[r²SCAN] Al1 Ba2 Ga4 in P21/m, No. 11: electrons per atom (filled shells, Al 3p) = 2.3, band centre from the Fermi level (filled shells, Al 3p) = -2.60 eV
[r²SCAN] Al1 Ga2 Pd4 Y1 in R-3m, No. 166: electrons per atom (filled shells, Ga 4p) = 2.3, band centre from the Fermi level (filled shells, Ga 4p) = -3.30 eV, electrons per atom (filled shells, Al 3p) = 2.0, band centre from the Fermi level (filled shells, Al 3p) = -4.57 eV
[r2SCAN+rVV10] Y2GeSe in I41/amd: electrons per atom (filled shells, Y 4d) = 2.0, electrons per atom (filled shells, Ge 4s) = 1.4, band centre from the Fermi level (filled shells, Ge 4s) = -7.84 eV, electrons per atom (filled shells, Ge 4p) = 3.3, band centre from the Fermi level (filled shells, Ge 4p) = -1.37 eV, electrons per atom (filled shells, Se 4p) = 4.6
[r²SCAN] MgNb2Ir2 in P4/mbm: electrons per atom (filled shells, Nb 4d) = 4.3, band centre from the Fermi level (filled shells, Nb 4d) = -2.80 eV, electrons per atom (filled shells, Ir 5d) = 7.9, band centre from the Fermi level (filled shells, Ir 5d) = -3.46 eV
[r²SCAN] Nb5 Rh1 Ti2 in Pbam, No. 55: electrons per atom (filled shells, Ti 3d) = 2.8, band centre from the Fermi level (filled shells, Ti 3d) = -1.47 eV, electrons per atom (filled shells, Nb 4d) = 4.3, band centre from the Fermi level (filled shells, Nb 4d) = -1.81 eV, electrons per atom (filled shells, Rh 4d) = 8.2, band centre from the Fermi level (filled shells, Rh 4d) = -3.12 eV
[r²SCAN] Mg4Pd3In8 in P-4m2: electrons per atom (filled shells, Pd 4d) = 9.5, band centre from the Fermi level (filled shells, Pd 4d) = -3.44 eV, electrons per atom (filled shells, In 5s) = 1.3, band centre from the Fermi level (filled shells, In 5s) = -5.30 eV, electrons per atom (filled shells, In 5p) = 2.2, band centre from the Fermi level (filled shells, In 5p) = -3.33 eV
[r2SCAN+U] Ba1 Cl8 Pu2 in Cm, No. 8: electrons per atom (filled shells, Ba 5p) = 6.0, band centre from the valence band top (filled shells, Ba 5p) = -12.36 eV, electrons per atom (filled shells, Pu 6d) = 1.8, electrons per atom (filled shells, Pu 5f) = 5.2, band centre from the valence band top (filled shells, Pu 5f) = -0.80 eV, electrons per atom (filled shells, Cl 3p) = 5.5
[r2SCAN+rVV10] Cl5 Th1 Tl1 in Immm, No. 71: electrons per atom (filled shells, Cl 3p) = 5.4, band centre from the valence band top (filled shells, Cl 3p) = -1.64 eV
[r2SCAN+U] Cl6 Co1 Na1 Sc1 in P-31c, No. 163: electrons per atom (filled shells, Co 3d) = 7.2, band centre from the valence band top (filled shells, Co 3d) = -2.69 eV, electrons per atom (filled shells, Sc 3d) = 1.5, electrons per atom (filled shells, Cl 3p) = 5.6, band centre from the valence band top (filled shells, Cl 3p) = -1.65 eV
[r2SCAN+U] Ni1 O8 Tc2 Tl1 in C2/m, No. 12: electrons per atom (filled shells, Tc 4d) = 4.3, band centre from the Fermi level (filled shells, Tc 4d) = -7.27 eV, electrons per atom (filled shells, O 2p) = 4.7, band centre from the Fermi level (filled shells, O 2p) = -5.37 eV
[r2SCAN+rVV10] Ag2 Au1 Cs1 S2 in C2/m, No. 12: electrons per atom (filled shells, Cs 5p) = 6.0, band centre from the valence band top (filled shells, Cs 5p) = -8.37 eV, electrons per atom (filled shells, Ag 4d) = 9.8, band centre from the valence band top (filled shells, Ag 4d) = -3.95 eV, electrons per atom (filled shells, Au 5d) = 9.6, band centre from the valence band top (filled shells, Au 5d) = -3.64 eV
[r2SCAN+rVV10] C10H20CdN10O10 in P-1, No. 2: electrons per atom (filled shells, N 2p) = 3.3, band centre from the valence band top (filled shells, N 2p) = -4.44 eV, electrons per atom (filled shells, H 1s) = 0.5, band centre from the valence band top (filled shells, H 1s) = -6.37 eV
[r²SCAN] Al1 Co2 Ir2 Mg1 Ti2 in P-4m2, No. 115: electrons per atom (filled shells, Al 3p) = 2.6, band centre from the Fermi level (filled shells, Al 3p) = -3.77 eV
[r2SCAN+rVV10] Zn2(O2)F4 in C2/m: electrons per atom (filled shells, Zn 3d) = 10, band centre from the valence band top (filled shells, Zn 3d) = -4.55 eV, electrons per atom (filled shells, O 2p) = 3.7, band centre from the valence band top (filled shells, O 2p) = -4.48 eV, electrons per atom (filled shells, F 2p) = 5.8, band centre from the valence band top (filled shells, F 2p) = -4.27 eV
[r²SCAN] Ga2 Sn1 Ta5 in Fmmm, No. 69: electrons per atom (filled shells, Sn 5s) = 1.2, band centre from the Fermi level (filled shells, Sn 5s) = -8.69 eV, electrons per atom (filled shells, Sn 5p) = 2.9, band centre from the Fermi level (filled shells, Sn 5p) = -3.71 eV
[r2SCAN+rVV10] KSm2Sb3Se8 in Pnma: electrons per atom (filled shells, K 3p) = 6.0, band centre from the valence band top (filled shells, K 3p) = -13.62 eV, electrons per atom (filled shells, Sm 5d) = 1.9, electrons per atom (filled shells, Sb 5s) = 1.9, band centre from the valence band top (filled shells, Sb 5s) = -8.44 eV, electrons per atom (filled shells, Sb 5p) = 2.5
[r²SCAN] Bi1 Cu1 Ni1 in P4/nmm, No. 129: electrons per atom (filled shells, Bi 6p) = 3.5, band centre from the Fermi level (filled shells, Bi 6p) = -3.67 eV
[r2SCAN+rVV10] Sn1 Ta3 Te6 in P63/mcm, No. 193: electrons per atom (filled shells, Sn 5s) = 1.9, band centre from the Fermi level (filled shells, Sn 5s) = -6.40 eV, electrons per atom (filled shells, Sn 5p) = 1.9, electrons per atom (filled shells, Ta 5d) = 4.2, band centre from the Fermi level (filled shells, Ta 5d) = -2.29 eV, electrons per atom (filled shells, Te 5s) = 1.7
[r2SCAN+rVV10] Bi1 In1 Sn2 in R3m, No. 160: electrons per atom (filled shells, In 5s) = 1.3, band centre from the Fermi level (filled shells, In 5s) = -5.22 eV, electrons per atom (filled shells, In 5p) = 1.8, band centre from the Fermi level (filled shells, In 5p) = -3.76 eV, electrons per atom (filled shells, Sn 5s) = 1.6, band centre from the Fermi level (filled shells, Sn 5s) = -6.82 eV
[r²SCAN] Ga1 Yb2 in Pnma, No. 62: electrons per atom (filled shells, Ga 4p) = 2.2, band centre from the Fermi level (filled shells, Ga 4p) = -1.45 eV
[r²SCAN] AgZn2F6 in P42/mnm: electrons per atom (filled shells, Ag 4d) = 9.3, band centre from the valence band top (filled shells, Ag 4d) = -2.37 eV, electrons per atom (filled shells, Zn 3d) = 9.9, band centre from the valence band top (filled shells, Zn 3d) = -3.66 eV, electrons per atom (filled shells, F 2p) = 5.7, band centre from the valence band top (filled shells, F 2p) = -3.42 eV
[r²SCAN] fcc cerium metal: electrons per atom (filled shells, Ce 5d) = 2.5, band centre from the Fermi level (filled shells, Ce 5d) = -1.39 eV, electrons per atom (filled shells, Ce 4f) = 1.1, band centre from the Fermi level (filled shells, Ce 4f) = -0.69 eV
[r²SCAN] V4MoFe3 in Pmmm: electrons per atom (filled shells, V 3d) = 3.9, band centre from the Fermi level (filled shells, V 3d) = -2.16 eV, electrons per atom (filled shells, Mo 4d) = 5.5, band centre from the Fermi level (filled shells, Mo 4d) = -2.55 eV, electrons per atom (filled shells, Fe 3d) = 6.7, band centre from the Fermi level (filled shells, Fe 3d) = -2.98 eV
[r²SCAN] B2 O6 Pb1 Ra1 in R-3, No. 148: electrons per atom (filled shells, Pb 6s) = 0.9, band centre from the valence band top (filled shells, Pb 6s) = -7.52 eV, electrons per atom (filled shells, Pb 6p) = 0.9, band centre from the valence band top (filled shells, Pb 6p) = -4.37 eV, electrons per atom (filled shells, B 2p) = 1.0, band centre from the valence band top (filled shells, B 2p) = -3.97 eV